According to r2SCAN+U, Al3CrO6 [R3] has a unit-cell volume (hexagonal axes) of 264.6 Å³ and a number of atoms in the cell of 30.
At the rev-vdW-DF2 level, vanadium diselenide (VSe2) [P6_3mc] shows a unit-cell volume (Z = 4) of 236.2 Å³.
At the PBEsol level, ScLaBiRuO6 [R3] shows a unit-cell volume (hexagonal axes) of 376.8 Å³ and a number of formula units Z of 3.
At the r2SCAN level, Sc2MoN [P4/nmm] shows a unit-cell volume (16 atoms) of 244.8 Å³.
At the r2SCAN level, CuCo2Al3 [I4/mmm] shows a unit-cell volume of 282.6 Å³ and a number of atoms in the cell of 24.
According to BLYP, Heusler Rh2CuSn has a unit-cell volume (16 atoms) of 253.8 Å³.
At the PBEsol level, BaTaNbO6 [P-3] shows a unit-cell volume (18 atoms) of 276.7 Å³ and a volume per atom of 15.37 Å³.
According to r2SCAN, Ba2LaTeO6 [I4/m] has a unit-cell volume (20 atoms) of 334.2 Å³.